## B2 CoTi [Pm-3m]
EAM (force field) results
unit cell volume (Z = 1): 28.36 Å³

## LaAu2Si2 [I4/mmm, no. 139]
PBE results
unit cell volume (Z = 2): 198.1 Å³

## Ga3Cd2 [R-3m, no. 166]
HSE06 results
unit cell volume (hexagonal axes, 15 atoms): 314.8 Å³
volume per atom: 20.99 Å³

## Ca2ZnN2 [C2/m, no. 12]
r2SCAN results
unit cell volume: 326.8 Å³
number of atoms in the cell: 20

## Bi2Zn [I4/mmm, no. 139]
PET-OMat-S (machine-learned potential) results
unit cell volume (Z = 2): 163.7 Å³

## BiSb3S6 [Cm, no. 8]
rev-vdW-DF2 results
unit cell volume: 498.1 Å³
number of atoms in the cell: 20

## Mo3Ge5 [P-4n2, no. 118]
r2SCAN results
unit cell volume: 514.6 Å³
number of formula units Z: 4

## Zr3O [P6322, no. 182]
SevenNet-l3i5 (machine-learned potential) results
unit cell volume: 145.6 Å³
number of atoms in the cell: 8